According to r2SCAN meta-GGA, Hf2SnN MAX phase has a mean imaginary part of the interband dielectric function from 800 to 2500 nm of 32.

According to r2SCAN+rVV10, Ba2AlSbS5 (Pnma, orthorhombic) has an avg. Bader charge (Ba) of 1.52 e, an avg. Bader charge (Al) of 2.33 e, an avg. Bader charge (Sb) of 1.29 e and an avg. Bader charge (S) of -1.33 e.

According to r2SCAN+U, CrRhAsO6 (P-31c, trigonal) has a B/G of 1.84, a longitudinal wave velocity of 8.03 km/s, a shear wave velocity of 4.51 km/s, an average sound speed v_avg of 5.01 km/s, a characteristic Debye temperature Θ of 702 K and a minimum phonon thermal conductivity of 2.1 W m⁻¹ K⁻¹.

At the r2SCAN+rVV10 with HSE06 band edges level, a CuInTe2(103)/CuGaTe2(103) junction, fit 2 (remark: not checked against measurements) shows a ΔEv (film relative to the substrate) of -0.04 eV and a ΔEc (film relative to the substrate) of -0.41 eV.

At the r2SCAN meta-GGA level, MoNiP2 (P6_3/mmc, hexagonal) shows a resistivity at 300 K with current parallel to a of 22 micro-ohm cm and a ρc(300 K) of 21 micro-ohm cm.

At the r2SCAN meta-GGA level, YCd2AsO6 (R3) shows a frequency of the lowest Γ-point optical mode (negative values denote imaginary frequencies) of 80.57 cm^-1.

According to r2SCAN meta-GGA, YbTiSbO6 (P312, trigonal) has a width of the fully spin-polarized energy window below the VBM of 0.12 eV and an energy separation between the spin-up and spin-down conduction band minima of 2.26 eV.

According to r2SCAN meta-GGA, ZrV3Rh6 (P2_1/m, monoclinic) has a cell volume per atom of 14.3 Å3/atom.

According to r2SCAN+U, CaMo(PO4)2 (C2/m, monoclinic) has a ΔHf of -2.66 eV atom⁻¹.

At the HSE06+SOC level, Sr2MgSbAs (Cmc2_1, orthorhombic) shows a σ/τ at zero doping and T = 900 K of 0.0015 ×10¹⁸ per Ω m s.

According to MVS, Zr12In2BiPb (Fm-3) (remark: doubtful: the average over energy may be far from the value at the Fermi level itself, and can even change the other way) has a density of states within about 0.4 eV of the Fermi energy of 1.140 states/eV per atom.

According to r2SCAN with HSE06 band edges, a Li self-interstitial in Li7NbO6 (R3, rhombohedral) (in the growth that favours it most) (remark: further charges may be stable; The perfect crystal gains by a distortion that a defect or a carrier set off in another calculation, so it is probably unstable at 0 K, and these numbers are for the undistorted form) has an E_form (EF at midgap) of -1.38 eV.

At the r2SCAN meta-GGA level, FePd5Au6 (Immm) shows a density of states at the Fermi level with spin-orbit coupling of 0.51 per eV per atom.

According to r2SCAN+rVV10, MoGaAl (P3_212, trigonal) has a magnetization M of 0.00 Bohr magnetons per atom.

According to r2SCAN with HSE06 band edges, substitutional N on the O site in LaGaOS2 (Pbcm, orthorhombic) (in the growth that favours it most) (remark: further charges may be stable) has an E_form (EF at midgap) of 0.88 eV.

At the r2SCAN+rVV10 level, Ca6Zn2In (Immm, orthorhombic) (remark: the magnetic order is undecided) shows a magnetization M of 0.01 Bohr magnetons per atom.

At the r2SCAN meta-GGA level, AgCuHgGeS4 (I-4, tetragonal) shows a root-mean-square displacement of germanium along the c axis at 298 K of 0.099 angstrom, a Ge RMS displacement ⊥ c at 298 K of 0.093 angstrom, a root-mean-square displacement of sulfur along the c axis at 298 K of 0.116 angstrom and a S RMS displacement ⊥ c at 298 K of 0.111 angstrom.

According to DFT (PBEsol), RaSnCl6 (R-3, rhombohedral) has a Debye temperature derived from elastic moduli of 179.3 K.

At the r2SCAN meta-GGA level, Y2Ru2In (Immm, orthorhombic) shows an intensity reflection coefficient at 450 nm of 52 %, an intensity reflection coefficient at 550 nm of 53 %, an intensity reflection coefficient at 633 nm of 52 % and an intensity reflection coefficient at 650 nm of 52 %.

According to r2SCAN meta-GGA, Mn2ZnGa (P4/mmm) has a calculated density of 7.14 g/cm3, an energy relative to the most stable decomposition products of -14 meV per atom, a cohesive energy of the solid of 2.88 eV atom⁻¹ and a density of states at the Fermi level of 0.40 per eV per atom.

At the HSE06 hybrid DFT level, Cs2LiInP2 (Ibam, orthorhombic) shows a calculated E_gap of 1.90 eV.

According to r2SCAN meta-GGA, benitoite-type KCaP3O9 has a centroid of the K-projected phonon DOS of 116 cm^-1, a centroid of the Ca-projected phonon DOS of 230 cm^-1, a centroid of the P-projected phonon DOS of 637 cm^-1 and a centroid of the O-projected phonon DOS of 513 cm^-1.

At the r2SCAN meta-GGA level, Mn2CoZnN (P4/mmm, tetragonal) shows a ΔHf of -0.28 eV atom⁻¹.

At the r2SCAN+rVV10 level, Mn2Fe(001) surface (C2/c, monoclinic) (3.9 Å film) shows a density of states within about 0.2 eV of the Fermi energy of 1.063 states/eV per atom.

At the r2SCAN meta-GGA level, Sb on diamond(111) shows a specific interfacial energy of 3.32 J/m².

According to HSE06 hybrid DFT, BeCdSi2P4 (I-4, tetragonal) has a ΔHf of -0.31 eV atom⁻¹.

According to r2SCAN meta-GGA, Mg3Ag6In2 (C2/m) has an unscreened free-electron (Drude) plasma energy of 6.30 eV, a minimum Drude plasma frequency over polarization directions of 5.81 eV, a lowest plasmon energy of 9.45 eV, a −ε1/ε2 at 633 nm of 0.46, a solar energy absorption of an opaque layer of 25 % and a daylight transmission at 10 nm thickness of 18 %.

According to r2SCAN+rVV10, Sc2CF2 (P-3m1, trigonal) (at 600 K) has a median vg (heat carriers, lowest-κ direction) of 2.4 km/s and a median τ of heat-carrying phonons along the direction of lowest κ of 1.0 ps.

At the WC level, AlAu (P-6m2) (3 + 3 superlattice) shows a density of states within about 0.4 eV of the Fermi energy of 0.340 states/eV per atom.

According to r2SCAN+rVV10 with HSE06 band edges, the Mo vacancy in WMoTe2Se2 (P-6m2, hexagonal) (in the growth that favours it most) has an E_form (EF at midgap) of 2.53 eV.

At the r2SCAN meta-GGA level, Pd2Pt5In (Pbam, orthorhombic) shows a per-atom electron population of the occupied In(5p) states of 2.1 and an EF-referenced center of mass of the occupied In 5p partial DOS of -4.40 eV.

At the r2SCAN meta-GGA level, TaNbSb4 (Cm) shows a solar energy absorption of an opaque layer of 51 %, a daylight transmission at 10 nm thickness of 20 %, a width of the hyperbolic frequency range of 0.00 eV and a mean imaginary part of the interband dielectric function from 800 to 2500 nm of 17.